Simulation summary

GGA-PBEsol run on In5Al2As5P2 (No. 160) finished: lowest zone-center optical phonon frequency (negative if imaginary) = 27.48 cm⁻¹, κl,avg (300 K) = 13.92 W m⁻¹ K⁻¹, in-plane (⊥ c) lattice thermal conductivity at 300 K = 15.85 W m⁻¹ K⁻¹, isotropic average of the lattice thermal conductivity tensor at 300 K in the absence of isotopic disorder = 13.94 W m⁻¹ K⁻¹
HSE12s run on ZrNbVN3 (No. 8) finished: mean density of states in a window of roughly ±0.2 eV centred on EF = 0.478 states/eV per atom
r²SCAN+rVV10 run on Cs4CuGaSe4 (No. 23) finished: density = 4.70 g/cm3, ΔE vs. competing phases = 21 meV per atom, crystal binding energy relative to isolated atoms = 3.25 eV atom⁻¹
TM run on BaRuN3 (No. 63) (remark: doubtful: it includes the strain energy of another functional's geometry) finished: ΔEf = -0.25 eV atom⁻¹
r²SCAN+rVV10 run on KSnBr2F (No. 11) finished: Sn–F nearest-neighbor distance = 2.06 Å, K–F nearest-neighbor distance = 2.69 Å, Sn–Br nearest-neighbor distance = 2.93 Å
HSE run on Pd(IO3)2 (Pbca), Nd on Pd's site (remark: further charges may be stable; 4f levels left out) finished: charge-state transition level (+/0) referenced to the VBM = 2.04 eV, charge-state transition level (+/0) under the CBM = 0.81 eV
r²SCAN run on Pd2SnGe (No. 14) (remark: metallic, and in good metals electrons carry most of the heat) finished: Pugh's ductility index (B/G) = 3.19, longitudinal sound velocity vL = 4.27 km s⁻¹, shear sound velocity = 2.01 km s⁻¹, average sound velocity = 2.26 km s⁻¹, θD = 258 K, lower limit of lattice thermal conductivity = 0.68 W m⁻¹ K⁻¹
r²SCAN run on AlPbO3 (No. 162) finished: cell volume per atom = 14.9 Å³/atom
HSE run on GaAl3P3As (No. 6) finished: calculated widest gap in the density of states around EF = 2.031 eV, calculated E_gap (HOMO-LUMO) = 2.031 eV
r²SCAN run on Mg2PdF8 (001) surface (No. 12), terminated by 2 F over MgF2 finished: energy of occupied surface states above the valence band maximum = 0.50 eV, mean of the two principal surface stresses (tension positive) = 1.4 N/m
r²SCAN with HSE06 band edges run on marcasite-type OsTe2, hydrogen interstitial (H_{i}) finished: charge-state transition level (+/0) referenced to the VBM = 1.11 eV, charge-state transition level (+/0) under the CBM = 0.01 eV
GGA-PBEsol run on ScPS (No. 129), with the lattice vectors of ScAsS (remark: doubtful) finished: lowest zone-center optical phonon frequency (negative if imaginary) = -356.3 cm⁻¹